First-principles data

At the PBEsol+D3(BJ) level, a free-standing 2D crystal of Sb2SeS2 (ε_biax = +3% in plane) shows a calculated band-gap energy of 0.82 eV.
According to HSE06, an interstitial Cu atom in a-In2O3 (averaged over sites) (remark: this method failed its lab check; a learned potential made the glass) has a Hubbard correlation energy U_eff of the center with charge +2 of 1.54 eV.
According to r2SCAN, Sr2AgF6 [Cmce] has an average on-site IFC (Ag) of 226 N/m, an average on-site IFC (Sr) of 132 N/m and an average on-site IFC (F) of 83 N/m.
According to r2SCAN+U, Ag2Mn(BO3)2 [R-3] (at T = 600 K) has a median vg of heat-carrying phonons along the κ_max direction of 2.1 km/s and a median lifetime of the phonons responsible for heat conduction along the easiest heat-flow direction of 0.58 ps.
At the r2SCAN level, dihafnium silicide [P-62m] shows a bare conduction-electron plasma energy Ep of 3.07 eV, a minimum principal-axis bare plasma energy ħω_p,min of 2.05 eV, an energy of the lowest-lying plasmon of 18.06 eV, an absorptance averaged over the solar spectrum in the opaque limit of 45 %, a luminous transmittance T_lum for a 10 nm thin film of 19 % and a bandwidth of hyperbolic dispersion of 0.00 eV.
At the r2SCAN+rVV10 level, lead hafnium oxide [R3c] shows a ΔEf of -2.82 eV atom⁻¹.
At the r2SCAN+rVV10 level, β-BaB2O4(11-20) with a cubic MgAg(110) overlayer shows a minimum distance across the interface d_min of 2.00 Å and a dipole-induced potential shift at the interface of 2.52 eV.
At the r2SCAN+U level, Ba2CaCu2MoO8 [P4/mmm] shows an unsigned quadrupole coupling constant (QCC) of Ca of 1.04 MHz, a highest NQR transition frequency for Ca of 0.222 MHz, an EFG Vzz (Cu) of -6.64 ×10²¹ V/m², an EFG asymmetry (Cu) of 0.00, an unsigned quadrupole coupling constant (QCC) of Cu of 35.3 MHz and a highest NQR transition frequency for Cu of 17.7 MHz.